Within r²SCAN+rVV10, 155Gd Mössbauer spectroscopy of TlGdP2S6 (space group P21) is found to have a Gd isomer shift relative to the SmPd3 source of 0.61 mm/s, an e²qQ for Gd of -3.17 mm/s, an electric field gradient V_zz at Gd of -7.20 ×10²¹ V/m² and a (V_xx − V_yy)/V_zz at the Gd site of 0.91.

155Gd Mössbauer spectroscopy of Cs3GdO3 (space group C2/m) was studied in r²SCAN+rVV10, where its Gd isomer shift relative to the SmPd3 source equals 0.37 mm/s, its e²qQ for Gd equals 11.40 mm/s, its electric field gradient V_zz at Gd equals 25.9 ×10²¹ V/m² and its (V_xx − V_yy)/V_zz at the Gd site equals 0.46.

155Gd Mössbauer spectroscopy of GdCl4 (space group C2/m) was studied in r²SCAN+rVV10, where its Gd isomer shift relative to the SmPd3 source equals 0.54 mm/s, its e²qQ for Gd equals -2.65 mm/s, its electric field gradient V_zz at Gd equals -6.03 ×10²¹ V/m² and its (V_xx − V_yy)/V_zz at the Gd site equals 0.84.

Within r2SCAN, the 155Gd Mössbauer spectrum of GdPd2Al3 (space group P6/mmm) is found to have a Gd isomer shift relative to the SmPd3 source of 0.49 mm/s, an e²qQ for Gd of 5.49 mm/s, an electric field gradient V_zz at Gd of 12.5 ×10²¹ V/m² and a (V_xx − V_yy)/V_zz at the Gd site of 0.01.